First-principles data

K2Ag2HgCl6 [C2/m]; r2SCAN+rVV10; electron effective mass m_n* (density of states) 0.63 m0; effective conduction band density of states (300 K) 1.3e+19 cm^-3; gap to the next-higher conduction band 2.08 eV; hole effective mass m_p* 3.7 m0; hole density-of-states effective mass 5.2 m0; N_v at room temperature 3e+20 cm^-3
Li2Tl3NpS6 [C2/m]; r2SCAN; electron effective mass m_n* (density of states) 13 m0; effective conduction band density of states (300 K) 1.2e+21 cm^-3; gap to the next-higher conduction band in the same spin channel 0.21 eV; energy of the opposite-spin conduction band minimum above the CBM 0.08 eV; hole effective mass m_p* 1.0 m0; hole density-of-states effective mass 1.3 m0
K2TcF6 [P-3m1]; r2SCAN; electron effective mass m_n* (density of states) 22 m0; effective conduction band density of states (300 K) 2.7e+21 cm^-3; gap to the next-higher conduction band in the same spin channel 0.00 eV; hole effective mass m_p* 18 m0; hole density-of-states effective mass 22 m0; N_v at room temperature 2.5e+21 cm^-3
cubic thallous iodide; r2SCAN+rVV10; electron effective mass m_n* (density of states) 0.84 m0; effective conduction band density of states (300 K) 1.9e+19 cm^-3; gap to the next-higher conduction band 0.00 eV; hole effective mass m_p* 0.57 m0; hole density-of-states effective mass 3.4 m0; N_v at room temperature 1.6e+20 cm^-3